r²SCAN gives Co4 Cu1 S8 in No. 216 an attenuation length at a wavelength of 30.4 nm from time-dependent DFT of 51.4 nm, an attenuation length at a wavelength of 58.4 nm from time-dependent DFT of 8.6 nm, a reflectivity at 30.4 nm (TDDFT) of 0.45 % and a reflectivity at 58.4 nm (TDDFT) of 23.8 %.